MgB2S4O16 (No. 15) was studied in r2SCAN shifted to the HSE06 gap, where its RI (long-wavelength limit) equals 1.57, its high-frequency dielectric constant ε_∞ equals 2.47, its index of refraction n for 589 nm light equals 1.58, its zero-frequency electronic birefringence Δn(0) equals 0.021, its birefringence at 589 nm equals 0.022 and its V_d equals 90.

NaCd2MnBr8 (No. 10) was studied in r2SCAN+U+rVV10 shifted to the HSE06 gap, where its RI (long-wavelength limit) equals 2.18, its high-frequency dielectric constant ε_∞ equals 4.73, its index of refraction n for 589 nm light equals 2.02, its zero-frequency electronic birefringence Δn(0) equals 0.339, its birefringence at 589 nm equals 0.301 and its optical absorption edge at 1 μm⁻¹ (direct transitions only) equals 1.41 eV.

In3NpF7 (Cm) was studied in r2SCAN shifted to the HSE06 gap, where its RI (long-wavelength limit) equals 1.87, its high-frequency dielectric constant ε_∞ equals 3.49, its index of refraction n for 589 nm light equals 1.96, its zero-frequency electronic birefringence Δn(0) equals 0.140, its birefringence at 589 nm equals 0.182 and its optical absorption edge at 1 μm⁻¹ (direct transitions only) equals 2.69 eV.

Within r2SCAN+U shifted to the HSE06 gap, CeZr2MoO8 (No. 65) is found to have a RI (long-wavelength limit) of 2.33, a high-frequency dielectric constant ε_∞ of 5.44, a zero-frequency electronic birefringence Δn(0) of 0.228, a birefringence at 589 nm of 0.129, an optical absorption edge at 1 μm⁻¹ (direct transitions only) of 1.88 eV and a theoretical absorption onset energy minus bandgap of 0.24 eV.

Experiment gives K2HfF6 (monoclinic, C2/c) a refractive index of 1.449 (single crystal, least principal value). Within r2SCAN shifted to the HSE06 gap, K2HfF6 (Fm-3m) is found to have a RI (long-wavelength limit) of 1.43, a high-frequency dielectric constant ε_∞ of 2.06, an index of refraction n for 589 nm light of 1.44, a V_d of 92, an optical absorption edge at 1 μm⁻¹ (direct transitions only) of 9.42 eV and a theoretical absorption onset energy minus bandgap of 0.10 eV.

Within r2SCAN shifted to the HSE06 gap, CsLaCdO3 (No. 11) is found to have a RI (long-wavelength limit) of 1.87, a high-frequency dielectric constant ε_∞ of 3.50, an index of refraction n for 589 nm light of 1.92, a zero-frequency electronic birefringence Δn(0) of 0.148, a birefringence at 589 nm of 0.168 and a V_d of 24.

Measurements on Mg2SiO4 (forsterite, Pnma) find a size of the birefringence of 0.035 (at 589 nm). Measurements on Mg2SiO4 (olivine) find a refractive index of 1.651 (at 589 nm, mean index). Mg2SiO4 (No. 36) was studied in r2SCAN shifted to the HSE06 gap, where its RI (long-wavelength limit) equals 1.72, its high-frequency dielectric constant ε_∞ equals 2.95, its index of refraction n for 589 nm light equals 1.73, its zero-frequency electronic birefringence Δn(0) equals 0.024, its birefringence at 589 nm equals 0.024 and its V_d equals 83.

Ba2UO4 (Pbam) was studied in r2SCAN+U shifted to the HSE06 gap, where its RI (long-wavelength limit) equals 2.04, its high-frequency dielectric constant ε_∞ equals 4.15, its index of refraction n for 589 nm light equals 2.13, its zero-frequency electronic birefringence Δn(0) equals 0.101, its birefringence at 589 nm equals 0.134 and its optical absorption edge at 1 μm⁻¹ (direct transitions only) equals 1.87 eV.

Within r2SCAN+rVV10 shifted to the HSE06 gap, GaC4N2H4Cl3 (C2/c) is found to have a RI (long-wavelength limit) of 1.76, a high-frequency dielectric constant ε_∞ of 3.10, an index of refraction n for 589 nm light of 1.80, a zero-frequency electronic birefringence Δn(0) of 0.079, a birefringence at 589 nm of 0.084 and a V_d of 29.

Within r2SCAN shifted to the HSE06 gap, AgCrTiS4 (No. 8) is found to have a RI (long-wavelength limit) of 3.43, a high-frequency dielectric constant ε_∞ of 11.7, an index of refraction n for 589 nm light of 3.59, a zero-frequency electronic birefringence Δn(0) of 0.359, a birefringence at 589 nm of 0.949 and an optical absorption edge at 1 μm⁻¹ (direct transitions only) of 1.16 eV.

Within r2SCAN+rVV10 shifted to the HSE06 gap, Tl2PbBr4 (Pbam) is found to have a RI (long-wavelength limit) of 2.18, a high-frequency dielectric constant ε_∞ of 4.77, an index of refraction n for 589 nm light of 2.30, a zero-frequency electronic birefringence Δn(0) of 0.061, a birefringence at 589 nm of 0.075 and a V_d of 14.

PtSi3As2 (P1) was studied in r2SCAN shifted to the HSE06 gap, where its RI (long-wavelength limit) equals 4.16, its high-frequency dielectric constant ε_∞ equals 17.3, its index of refraction n for 589 nm light equals 5.02, its zero-frequency electronic birefringence Δn(0) equals 0.259, its birefringence at 589 nm equals 0.452 and its optical absorption edge at 1 μm⁻¹ (direct transitions only) equals 1.30 eV.

Within r2SCAN+rVV10 shifted to the HSE06 gap, Hg3SbBr3 (Pm) is found to have a RI (long-wavelength limit) of 2.72, a high-frequency dielectric constant ε_∞ of 7.38, an index of refraction n for 589 nm light of 2.80, a zero-frequency electronic birefringence Δn(0) of 0.509, a birefringence at 589 nm of 0.538 and an optical absorption edge at 1 μm⁻¹ (direct transitions only) of 1.14 eV.

K3USn2Se6 (No. 12) was studied in r2SCAN+rVV10 shifted to the HSE06 gap, where its RI (long-wavelength limit) equals 2.74, its high-frequency dielectric constant ε_∞ equals 7.50, its index of refraction n for 589 nm light equals 2.97, its zero-frequency electronic birefringence Δn(0) equals 0.480, its birefringence at 589 nm equals 0.569 and its optical absorption edge at 1 μm⁻¹ (direct transitions only) equals 1.53 eV.

RaPa(PO4)2 (C2/c) was studied in r2SCAN shifted to the HSE06 gap, where its RI (long-wavelength limit) equals 1.74, its high-frequency dielectric constant ε_∞ equals 3.03, its index of refraction n for 589 nm light equals 1.76, its zero-frequency electronic birefringence Δn(0) equals 0.027, its birefringence at 589 nm equals 0.029 and its V_d equals 64.

Within r2SCAN+rVV10 shifted to the HSE06 gap, Sr2SnI6 (No. 12) is found to have a RI (long-wavelength limit) of 2.11, a high-frequency dielectric constant ε_∞ of 4.46, an index of refraction n for 589 nm light of 2.23, a zero-frequency electronic birefringence Δn(0) of 0.051, a birefringence at 589 nm of 0.065 and a V_d of 12.